We ran r2SCAN+rVV10 on Hg8Zn3RuTe12 (space group #1) (NSP calculation) and found that its heat of formation is -0.17 eV atom⁻¹.
When Ti6Ir5Cu (space group #65) is calculated with r2SCAN meta-GGA, the heat of formation is -0.81 eV atom⁻¹.
When Pt4GaSi3 (space group #6) is calculated with r2SCAN meta-GGA, the heat of formation is -0.74 eV atom⁻¹.
We ran r2SCAN+rVV10 on InSn2As (space group #122) and found that its heat of formation is -0.01 eV atom⁻¹.
When Au2WSe (space group #166) is calculated with rVV10 (remark: doubtful: it includes the strain energy of another functional's geometry), the heat of formation is 0.81 eV atom⁻¹.
When CsZnGaF6 (space group Imma) is calculated with r2SCAN meta-GGA, the heat of formation is -2.91 eV atom⁻¹.
We ran B3LYP on LiCu3TiS4 (space group #215) and found that its heat of formation is -1.05 eV atom⁻¹.
We ran r2SCAN meta-GGA on HfMo2O5 (space group #223) and found that its heat of formation is -2.45 eV atom⁻¹.
When Zr2Ti2N3 (space group C2/m) is calculated with r2SCAN meta-GGA, the heat of formation is -1.76 eV atom⁻¹.
When InGa5BSb7 (space group #160) is calculated with r2SCAN meta-GGA, the heat of formation is -0.05 eV atom⁻¹.
We ran r2SCAN meta-GGA on InGaAl5N7 (space group #160) and found that its heat of formation is -1.19 eV atom⁻¹.
When a random solid solution of Zr5Ag0.214Al0.786Sb3 (space group #193) is calculated with r2SCAN meta-GGA, the heat of formation is -0.78 eV atom⁻¹.
When Mo2Pt2Se7Te (space group P3m1) is calculated with MS0 (remark: doubtful: it includes the strain energy of another functional's geometry), the heat of formation is -0.27 eV atom⁻¹.
We ran r2SCAN+rVV10 on C15H10F2N2O5 (space group #7) and found that its heat of formation is -0.32 eV atom⁻¹.
When Al4GeTe (space group #129) is calculated with r2SCAN+rVV10, the heat of formation is 0.06 eV atom⁻¹.
We ran r2SCAN meta-GGA on ZnGa2GeP4 (space group #121) and found that its heat of formation is -0.40 eV atom⁻¹.
We ran r2SCAN meta-GGA on PrAuIn (space group #189) and found that its heat of formation is -0.84 eV atom⁻¹.
We ran r2SCAN meta-GGA on Hf2Zn3Ga3 (space group #47) and found that its heat of formation is -0.42 eV atom⁻¹.
We ran r2SCAN meta-GGA on scandium monocarbide (space group #62) and found that its heat of formation is -0.59 eV atom⁻¹.
We ran r2SCAN+rVV10 on C10H11BrN3O3Re (space group #2) and found that its heat of formation is -0.31 eV atom⁻¹.
We ran r2SCAN meta-GGA on Ag8BiSe6 (space group #148) and found that its heat of formation is -0.12 eV atom⁻¹.
When KV4O10 (space group Cmcm) is calculated with RPBE (remark: it relaxed far from the starting structure), the heat of formation is -2.25 eV atom⁻¹.
When SbGaCl6 (space group #148) is calculated with optB88-vdW (remark: doubtful: it includes the strain energy of another functional's geometry), the heat of formation is -1.10 eV atom⁻¹.
We ran r2SCAN meta-GGA on Heusler ErPd2In and found that its heat of formation is -0.91 eV atom⁻¹.